| Formula | Symmetry | Theory | Energy separation between the spin-up and spin-down valence band maxima [eV] | E_CBM(opposite spin) − E_CBM [eV] |
|---|---|---|---|---|
| K₃PaBr₆ | P2₁/c, no. 14 | r2SCAN+rVV10 | 4.43 | 0.08 |
| Ba₃CeMnS₆ | R-3c, no. 167 | r2SCAN+rVV10 | 1.17 | 0.23 |